Computed values

ZnAs2 (I4122) | RPA@r2SCAN | energy per atom referenced to the P-3m1 structure: -266.2 meV per atom